DFT results

We ran DFT-r2SCAN on Ba2ZnO3 [C2/c] and found that its maximum polar-mode LO frequency ωLO is 615 1/cm.